Simulation summary

We ran HSE06 + spin-orbit coupling on negative charge carriers (e⁻) in calcium bismuth oxide CaBiO3 (R3, rhombohedral) and found that its thermopower at 600 K for a doping level of 1e+18 cm⁻³ is -621 uV/K, its thermopower at 600 K for a doping level of 1e+19 cm⁻³ is -423 uV/K, its thermopower at 600 K for a doping level of 1e+20 cm⁻³ is -231 uV/K and its thermopower at 600 K for a doping level of 1e+21 cm⁻³ is -83 uV/K.
When negative charge carriers (e⁻) in AgCu2PS4 (Pmn21, orthorhombic) is calculated with r²SCAN + spin-orbit coupling, the thermopower at 600 K for a doping level of 1e+18 cm⁻³ is -520 uV/K, the thermopower at 600 K for a doping level of 1e+19 cm⁻³ is -334 uV/K, the thermopower at 600 K for a doping level of 1e+20 cm⁻³ is -206 uV/K and the thermopower at 600 K for a doping level of 1e+21 cm⁻³ is -108 uV/K.
When holes in MgTa2N4 (Cmcm) is calculated with r²SCAN + spin-orbit coupling (remark: The undoped crystal's own electrons and holes change the coefficient by 10 μV/K or more up to 10¹⁸ per cm³ at 900 K, and the second set's often at heavier doping and lower temperature too. Those values hang on the gap, and on giving electrons and holes the same relaxation time. r2SCAN usually makes a gap too narrow. HSE06 gives these bands a gap of 1.29 eV), the thermopower at 600 K for a doping level of 1e+18 cm⁻³ is 514 uV/K, the thermopower at 600 K for a doping level of 1e+19 cm⁻³ is 323 uV/K, the thermopower at 600 K for a doping level of 1e+20 cm⁻³ is 170 uV/K and the thermopower at 600 K for a doping level of 1e+21 cm⁻³ is 108 uV/K.
We ran r²SCAN + spin-orbit coupling on holes in Mg3(BO3)F3 (P63/m) (remark: The holes are so heavy that they may hop rather than move in bands, which the calculation assumes) and found that its thermopower at 600 K for a doping level of 1e+18 cm⁻³ is 921 uV/K, its thermopower at 600 K for a doping level of 1e+19 cm⁻³ is 723 uV/K, its thermopower at 600 K for a doping level of 1e+20 cm⁻³ is 525 uV/K and its thermopower at 600 K for a doping level of 1e+21 cm⁻³ is 326 uV/K.
When negative charge carriers (e⁻) in half-Heusler GeInLi (F-43m, cubic) is calculated with r²SCAN + spin-orbit coupling (remark: The undoped crystal's own electrons and holes change the coefficient by 10 μV/K or more up to 10¹⁹ per cm³ at 600 K and up to 10²⁰ at 900 K, and the second set's often at heavier doping and lower temperature too. Those values hang on the gap, and on giving electrons and holes the same relaxation time. r2SCAN can close a real gap), the thermopower at 600 K for a doping level of 1e+18 cm⁻³ is -108 uV/K, the thermopower at 600 K for a doping level of 1e+19 cm⁻³ is -242 uV/K and the thermopower at 600 K for a doping level of 1e+20 cm⁻³ is -196 uV/K.
When negative charge carriers (e⁻) in zirconium pyroarsenate (C2/c, monoclinic) is calculated with r²SCAN + spin-orbit coupling, the thermopower at 600 K for a doping level of 1e+18 cm⁻³ is -664 uV/K, the thermopower at 600 K for a doping level of 1e+19 cm⁻³ is -466 uV/K, the thermopower at 600 K for a doping level of 1e+20 cm⁻³ is -273 uV/K and the thermopower at 600 K for a doping level of 1e+21 cm⁻³ is -101 uV/K.
When holes in Zn4O3S (I-42m) is calculated with HSE06 + spin-orbit coupling, the thermopower at 600 K for a doping level of 1e+18 cm⁻³ is 775 uV/K, the thermopower at 600 K for a doping level of 1e+19 cm⁻³ is 577 uV/K, the thermopower at 600 K for a doping level of 1e+20 cm⁻³ is 380 uV/K and the thermopower at 600 K for a doping level of 1e+21 cm⁻³ is 193 uV/K.
We ran r²SCAN + spin-orbit coupling on holes in NaP15 (P-1) and found that its thermopower at 600 K for a doping level of 1e+18 cm⁻³ is 728 uV/K, its thermopower at 600 K for a doping level of 1e+19 cm⁻³ is 529 uV/K, its thermopower at 600 K for a doping level of 1e+20 cm⁻³ is 331 uV/K and its thermopower at 600 K for a doping level of 1e+21 cm⁻³ is 135 uV/K.
When negative charge carriers (e⁻) in Ba2BrH3 (P-3m1, trigonal) is calculated with HSE06 + spin-orbit coupling, the thermopower at 600 K for a doping level of 1e+18 cm⁻³ is -621 uV/K, the thermopower at 600 K for a doping level of 1e+19 cm⁻³ is -424 uV/K, the thermopower at 600 K for a doping level of 1e+20 cm⁻³ is -234 uV/K and the thermopower at 600 K for a doping level of 1e+21 cm⁻³ is -100 uV/K.
When negative charge carriers (e⁻) in vacancy-ordered double perovskite cesium platinum iodide is calculated with r²SCAN + spin-orbit coupling (remark: The undoped crystal's own electrons and holes change the coefficient by 10 μV/K or more up to 10¹⁸ per cm³ at 600 K and up to 10¹⁹ at 900 K, and the second set's often at heavier doping and lower temperature too. Those values hang on the gap, and on giving electrons and holes the same relaxation time. r2SCAN usually makes a gap too narrow. HSE06 gives these bands a gap of 1.04 eV), the thermopower at 600 K for a doping level of 1e+18 cm⁻³ is -402 uV/K, the thermopower at 600 K for a doping level of 1e+19 cm⁻³ is -357 uV/K, the thermopower at 600 K for a doping level of 1e+20 cm⁻³ is -175 uV/K and the thermopower at 600 K for a doping level of 1e+21 cm⁻³ is -46 uV/K.
We ran r²SCAN + spin-orbit coupling on negative charge carriers (e⁻) in magnesium orthostannate (Pbam, orthorhombic) and found that its thermopower at 600 K for a doping level of 1e+18 cm⁻³ is -442 uV/K, its thermopower at 600 K for a doping level of 1e+19 cm⁻³ is -249 uV/K and its thermopower at 600 K for a doping level of 1e+20 cm⁻³ is -90 uV/K.
When p-type carriers in paracostibite (cobalt antimony sulfide) is calculated with r²SCAN + spin-orbit coupling (remark: The undoped crystal's own electrons and holes change the coefficient by 10 μV/K or more up to 10¹⁹ per cm³ at 600 K and up to 10²⁰ at 900 K, and the second set's often at heavier doping and lower temperature too. Those values, of which some even have their sign reversed, hang on the gap, and on giving electrons and holes the same relaxation time. r2SCAN usually makes a gap too narrow. HSE06 gives these bands a gap of 1.32 eV), the thermopower at 600 K for a doping level of 1e+18 cm⁻³ is 334 uV/K, the thermopower at 600 K for a doping level of 1e+19 cm⁻³ is 529 uV/K, the thermopower at 600 K for a doping level of 1e+20 cm⁻³ is 343 uV/K and the thermopower at 600 K for a doping level of 1e+21 cm⁻³ is 156 uV/K.
We ran r²SCAN + spin-orbit coupling on p-type carriers in silver vanadium sulfide Ag3VS4 (Pmn21, orthorhombic) (remark: The undoped crystal's own electrons and holes change the coefficient by 10 μV/K or more up to 10¹⁸ per cm³ at 600 K and up to 10¹⁹ at 900 K, and the second set's often at heavier doping and lower temperature too. Those values hang on the gap, and on giving electrons and holes the same relaxation time. r2SCAN usually makes a gap too narrow. HSE06 gives these bands a gap of 1.38 eV) and found that its thermopower at 600 K for a doping level of 1e+18 cm⁻³ is 600 uV/K, its thermopower at 600 K for a doping level of 1e+19 cm⁻³ is 413 uV/K, its thermopower at 600 K for a doping level of 1e+20 cm⁻³ is 225 uV/K and its thermopower at 600 K for a doping level of 1e+21 cm⁻³ is 79 uV/K.
When negative charge carriers (e⁻) in sodium holmium selenide NaHoSe2 (R-3m, rhombohedral) is calculated with hybrid DFT (HSE06), the thermopower at 600 K for a doping level of 1e+18 cm⁻³ is -611 uV/K, the thermopower at 600 K for a doping level of 1e+19 cm⁻³ is -413 uV/K, the thermopower at 600 K for a doping level of 1e+20 cm⁻³ is -222 uV/K and the thermopower at 600 K for a doping level of 1e+21 cm⁻³ is -76 uV/K.
We ran HSE06 + spin-orbit coupling on negative charge carriers (e⁻) in AlGeTe3 (P-31m, trigonal) and found that its thermopower at 600 K for a doping level of 1e+18 cm⁻³ is -642 uV/K, its thermopower at 600 K for a doping level of 1e+19 cm⁻³ is -447 uV/K, its thermopower at 600 K for a doping level of 1e+20 cm⁻³ is -265 uV/K and its thermopower at 600 K for a doping level of 1e+21 cm⁻³ is -104 uV/K.
We ran HSE06 + spin-orbit coupling on electrons in Tl3SbS3 (R3m) and found that its thermopower at 600 K for a doping level of 1e+18 cm⁻³ is -576 uV/K, its thermopower at 600 K for a doping level of 1e+19 cm⁻³ is -379 uV/K, its thermopower at 600 K for a doping level of 1e+20 cm⁻³ is -197 uV/K and its thermopower at 600 K for a doping level of 1e+21 cm⁻³ is -66 uV/K.